Ti2Ag (I4/mmm) | SCAN | cell volume 101.5 Å³ | number of atoms in the cell 6 | volume per atom 16.92 Å³
Mg$_{16}$AgAl$_{12}$ intermetallic (No. 160) | r²SCAN | cell volume (hexagonal axes) 1700 Å³ | number of formula units Z 3
Mg$_2$Ru$_3$In intermetallic (No. 65) | PET-OMat-S (machine-learned potential) | cell volume (12 atoms) 192.5 Å³
orthorhombic calcium chloride (No. 58) | WC | cell volume (Z = 2) 165.0 Å³ | volume per atom 27.50 Å³
Mn3AlAs3 (P42/mnm) | r2SCAN+rVV10 | cell volume 580.2 Å³ | number of atoms in the cell 28
Pt$_2$Ga$_3$ intermetallic (No. 164) | PW91 | cell volume 85.21 Å³ | number of formula units Z 1
magnesium aluminum selenide MgAl$_2$Se$_4$ (No. 111) | GGA-PBEsol | cell volume 173.6 Å³ | number of formula units Z 1 | volume per atom 24.79 Å³
AuCu$_4$Mg$_3$Zn intermetallic (No. 42) | GGA-PBEsol | cell volume (36 atoms) 522.2 Å³ | volume per atom 14.51 Å³
ScAg$_2$Al intermetallic (No. 225) | GGA-PBEsol | cell volume (Z = 4) 275.8 Å³
germanium disulfide (No. 147) | r2SCAN+D4 | cell volume (63 atoms) 1295 Å³ | volume per atom 20.56 Å³
magnesium indium oxide Mg$_6$In$_2$O (No. 123) | r2SCAN+rVV10 | cell volume (9 atoms) 169.1 Å³ | volume per atom 18.79 Å³
CuHgSI (Pna21) | GGA-PBE | cell volume 437.9 Å³ | number of formula units Z 4
ordered GaTe$_{0.5}$S$_{0.5}$ (No. 12) | r2SCAN+D3(BJ) | cell volume (16 atoms) 425.8 Å³
BaCaC2O6 (P21/m) | HSE | cell volume 270.8 Å³ | number of atoms in the cell 20
K4Na2SbBi (P-6m2) | WC | cell volume 304.0 Å³ | number of formula units Z 1
PdPt4Sb2 (I4/mcm) | r2SCAN+rVV10 | cell volume 520.0 Å³ | number of formula units Z 4
Cu$_2$MnSiS$_4$ (No. 121) | GGA-PBEsol | cell volume 284.3 Å³ | number of atoms in the cell 16 | volume per atom 17.77 Å³
In2SbAs (P-4m2) | PET-OMAD-S (machine-learned potential) | cell volume 125.4 Å³ | number of formula units Z 1 | volume per atom 31.35 Å³
thortveitite-type cadmium pyroarsenate | GGA-PBE | cell volume 320.4 Å³ | number of formula units Z 2 | volume per atom 14.56 Å³
molybdenum phosphide (No. 109) | PET-OMAD-S (machine-learned potential) | cell volume (8 atoms) 113.2 Å³ | volume per atom 14.15 Å³
Au$_7$Ag intermetallic (No. 47) | GGA-PBEsol | cell volume (8 atoms) 135.5 Å³
magnesium lead selenide MgPbSe$_2$ (No. 122) | GGA-PBEsol | cell volume 509.1 Å³ | number of atoms in the cell 16
hafnium niobium nitride HfNb$_5$N$_6$ (No. 187) | GGA-PBE | cell volume 131.6 Å³ | number of atoms in the cell 12 | volume per atom 10.97 Å³
Cs2CaMn2Te4 (C2/m) | r²SCAN (remark: not the ground state) | cell volume (18 atoms) 679.6 Å³